Calculated properties

compound, space group, functional, remark, result
tetragonal RbCsN₃I, "P42₁2, No. 90", PBEsol, -, unit-cell volume 331.0 Å³; number of atoms in the cell 12
hexagonal Ga₂La, "P6/mmm, No. 191", PBE, -, unit-cell volume 72.48 Å³; number of atoms in the cell 3
tetragonal ZnLaPO, "P4/nmm, No. 129", r²SCAN+rVV10, -, unit-cell volume 143.0 Å³; number of formula units Z 2
BiVO2(SeO3)2, P21/c, revTPSS, -, unit-cell volume 1341 Å³; number of atoms in the cell 96
rhombohedral Ti₂LuLiO₆, "R3, No. 146", HSE06, -, unit-cell volume (hexagonal axes) 340.8 Å³; number of formula units Z 3; volume per atom 11.36 Å³
Al2TeSe, R3m, LDA, -, unit-cell volume (hexagonal axes) 319.6 Å³; number of atoms in the cell 12; volume per atom 26.63 Å³
alpha-MoMnO₄, "C2/m, No. 12", revTPSS, -, unit-cell volume 681.6 Å³; number of formula units Z 8; volume per atom 14.20 Å³
tetragonal NbTiPb₂O₆, "P4/mmm, No. 123", MACE-MPA-0 (machine-learned potential), -, unit-cell volume (10 atoms) 132.9 Å³
triclinic NbMn₂CoO₆, "P1, No. 1", CHGNet 0.3.0 (machine-learned potential), -, unit-cell volume (Z = 1) 115.4 Å³
MgPb2S2Se, I4/mmm, PBE, -, unit-cell volume 306.2 Å³; number of formula units Z 2; volume per atom 25.52 Å³
orthorhombic ordered AuTe₀.₅S₀.₅, "Cmc2₁, No. 36", PBEsol, doubtful, unit-cell volume (16 atoms) 374.8 Å³; volume per atom 23.42 Å³
GeBi2S2Te2, Imm2, PBE, -, unit-cell volume (Z = 2) 475.6 Å³; volume per atom 33.97 Å³
trigonal Cd₂SSe, "P3m1, No. 156", PET-OMat-S (machine-learned potential), -, unit-cell volume 112.0 Å³; number of formula units Z 1
PdNi2, Immm, PET-OMat-S (machine-learned potential), -, unit-cell volume 74.43 Å³; number of atoms in the cell 6
MgHf4InC2, P-6m2, r2SCAN, -, unit-cell volume 143.3 Å³; number of formula units Z 1
triclinic IrTe2, P-1, PBEsol, -, unit-cell volume (Z = 5) 356.5 Å³